Computed values

Q: What does r2SCAN give for Co1 O8 Ta2 Zn2 (C2/c)?
A: The calculated band gap is 1.6 eV.

Q: What does HSE06 give for Mo1 N1 Zr1 (P4/nmm) ([110] axis strained uniaxially by +0.5%)?
A: The calculated band gap is 0.0 eV.

Q: What does HSE06 give for InGa5As6 (P31m)?
A: The calculated band gap is 1.1 eV.

Q: What does r2SCAN give for Ca2LaCu6 (P6/mmm)?
A: The calculated band gap is 0.0 eV.

Q: What does MN12-SX give for PdPtSi (P4/nmm)?
A: The calculated band gap is 0.0 eV.

Task: estimate the LDA result for Na2MnSnI6 (R3).
Answer: calculated band gap 0.7 eV

Q: What does MS2 give for ordered ZrSe1.5Te0.5 (P-6m2)?
A: The calculated band gap is 0.0 eV.

Q: What does HSE06 give for F7 Fr3 Ni2 (I4/mmm)?
A: The calculated band gap is 5.9 eV.

When WO3 (monoclinic, P21/c) is measured, the band gap is 2.8 eV.
Task: estimate the HSE06 result for tungsten trioxide (WO3) (Cc).
Answer: calculated band gap 4.2 eV

Q: What does HSE06 give for Au3 Sn4 (R-3m)?
A: The calculated band gap is 0.0 eV.

Task: estimate the HSE06 result for Ac1 Bi1 Cs1 K1 Te4 (P2/m).
Answer: calculated band gap 1.9 eV

Task: estimate the HSE12s result for MgScNO (P4/mmm).
Answer: calculated band gap 2.2 eV

Q: What does r2SCAN give for In4 La1 Sr1 (Imm2)?
A: The calculated band gap is 0.0 eV.

Q: What does HSE06 give for Ba2 Gd1 O6 Zr1 (C2/m)?
A: The calculated band gap is 0.0 eV.

Task: estimate the HSE06 result for cobalt distannide (CoSn2) (Fm-3m) ((001)-plane biaxial strain: -0.5%).
Answer: calculated band gap 0.0 eV

Q: What does HSE06 give for pentaborane (B5H9) (I4mm)?
A: The calculated band gap is 6.7 eV.